Calculated properties

tetragonal ordered ZnTe$_{0.2}$Se$_{0.8}$ (I$\bar{4}$m2) / DFT-r2SCAN / elastic stiffness constant C$_{11}$ 108 GPa / elastic stiffness constant C$_{12}$ 28.1 GPa / elastic stiffness constant C$_{13}$ 49.4 GPa / elastic stiffness constant C$_{33}$ 84.4 GPa / elastic stiffness constant C$_{44}$ 39.1 GPa / elastic stiffness constant C$_{66}$ 18.5 GPa
monoclinic VCr$_2$Ga$_2$ (C2/m) / DFT-r2SCAN / elastic stiffness constant C$_{44}$ 100 GPa / elastic stiffness constant C$_{55}$ 81.7 GPa / elastic stiffness constant C$_{66}$ 118 GPa / elastic stiffness constant C$_{15}$ -7.9 GPa / elastic stiffness constant C$_{25}$ 16.1 GPa / elastic stiffness constant C$_{35}$ -11.9 GPa
orthorhombic Sr$_2$Pd$_2$Ag (Immm) / DFT-r2SCAN / elastic stiffness constant C$_{11}$ 101 GPa / elastic stiffness constant C$_{12}$ 63.1 GPa / elastic stiffness constant C$_{13}$ 32.2 GPa / elastic stiffness constant C$_{22}$ 84.5 GPa / elastic stiffness constant C$_{23}$ 36.3 GPa / elastic stiffness constant C$_{33}$ 90.1 GPa
monoclinic La$_2$BiRhO$_6$ (P2$_1$/c) / DFT-r2SCAN / elastic stiffness constant C$_{44}$ 50.5 GPa / elastic stiffness constant C$_{55}$ 31.7 GPa / elastic stiffness constant C$_{66}$ 78.6 GPa / elastic stiffness constant C$_{15}$ -2.4 GPa / elastic stiffness constant C$_{25}$ 11.7 GPa / elastic stiffness constant C$_{35}$ -3.0 GPa
tetragonal La$_2$Pt$_4$CuGa$_3$ (P$\bar{4}$m2) / DFT-r2SCAN / elastic stiffness constant C$_{11}$ 159 GPa / elastic stiffness constant C$_{12}$ 106 GPa / elastic stiffness constant C$_{13}$ 119 GPa / elastic stiffness constant C$_{33}$ 169 GPa / elastic stiffness constant C$_{44}$ 46.6 GPa / elastic stiffness constant C$_{66}$ 18.0 GPa
triclinic Ag$_4$CoF$_7$ (P$\bar{1}$) / r2SCAN+U / elastic stiffness constant C$_{45}$ -0.5 GPa / elastic stiffness constant C$_{46}$ -0.7 GPa / elastic stiffness constant C$_{56}$ -0.1 GPa
cubic Ba$_4$Bi$_3$NiO$_{12}$ (Im$\bar{3}$m) / r2SCAN+U / elastic stiffness constant C$_{11}$ 229 GPa / elastic stiffness constant C$_{12}$ 68.6 GPa / elastic stiffness constant C$_{44}$ 69.8 GPa
tetragonal Zr$_2$TiGe$_2$ (P4/mbm) / DFT-r2SCAN / elastic stiffness constant C$_{11}$ 239 GPa / elastic stiffness constant C$_{12}$ 80.9 GPa / elastic stiffness constant C$_{13}$ 85.0 GPa / elastic stiffness constant C$_{33}$ 223 GPa / elastic stiffness constant C$_{44}$ 112 GPa / elastic stiffness constant C$_{66}$ 76.7 GPa
triclinic CuAu$_2$PS$_4$ (P1) / DFT-r2SCAN / elastic stiffness constant C$_{11}$ 51.6 GPa / elastic stiffness constant C$_{12}$ 16.2 GPa / elastic stiffness constant C$_{13}$ 27.0 GPa / elastic stiffness constant C$_{22}$ 64.4 GPa / elastic stiffness constant C$_{23}$ 22.2 GPa / elastic stiffness constant C$_{33}$ 45.3 GPa
monoclinic Ge$_7$F$_{16}$ (Cc) / r2SCAN+rVV10 / elastic stiffness constant C$_{11}$ 38.7 GPa / elastic stiffness constant C$_{12}$ 11.3 GPa / elastic stiffness constant C$_{13}$ 21.1 GPa / elastic stiffness constant C$_{22}$ 43.1 GPa / elastic stiffness constant C$_{23}$ 12.8 GPa / elastic stiffness constant C$_{33}$ 47.3 GPa
Y6As2Te3S (C2/m) / r2SCAN+rVV10 / elastic stiffness constant C$_{44}$ 79.2 GPa / elastic stiffness constant C$_{55}$ 42.3 GPa / elastic stiffness constant C$_{66}$ 34.1 GPa / elastic stiffness constant C$_{15}$ 20.0 GPa / elastic stiffness constant C$_{25}$ -11.9 GPa / elastic stiffness constant C$_{35}$ -9.4 GPa
monoclinic FeRh$_2$Pt$_8$ (C2/m) / DFT-r2SCAN / elastic stiffness constant C$_{11}$ 388 GPa / elastic stiffness constant C$_{12}$ 210 GPa / elastic stiffness constant C$_{13}$ 155 GPa / elastic stiffness constant C$_{22}$ 346 GPa / elastic stiffness constant C$_{23}$ 212 GPa / elastic stiffness constant C$_{33}$ 393 GPa